First-principles data

Formula  Symmetry  Theory  Result
LaAgTe2  P21/c  r2SCAN+rVV10  occupation n_4d per Ag atom 9.9; band center ε_4d − E_VBM of occupied Ag states -4.44 eV; occupation n_5d per La atom 1.9; occupation n_4f per La atom 0.2; band center ε_4f − E_VBM of occupied La states -1.43 eV; occupation n_5s per Te atom 1.7
Ac(CN2)F  Cmcm  r²SCAN  occupation n_2p per N atom 3.7; band center ε_2p − E_VBM of occupied N states -3.18 eV; occupation n_2p per F atom 5.5; band center ε_2p − E_VBM of occupied F states -3.85 eV
Hf4ZnGa10Al  P4mm  r²SCAN  occupation n_5d per Hf atom 3.4; normalized first moment of the occupied Hf 5d projected density of states about E_F -2.73 eV; occupation n_3d per Zn atom 9.9; normalized first moment of the occupied Zn 3d projected density of states about E_F -7.66 eV; occupation n_4s per Ga atom 1.0; normalized first moment of the occupied Ga 4s projected density of states about E_F -6.80 eV
CoSbTe  Pmn21  r²SCAN  occupation n_5s per Te atom 1.8; normalized first moment of the occupied Te 5s projected density of states about E_F -12.24 eV; occupation n_5p per Te atom 4.2; normalized first moment of the occupied Te 5p projected density of states about E_F -4.08 eV